First-principles data

At the r2SCAN+rVV10 level, Ni2Hf3Si2Ge2 (Cm) shows an average volume per atom of 15.3 Å³/atom.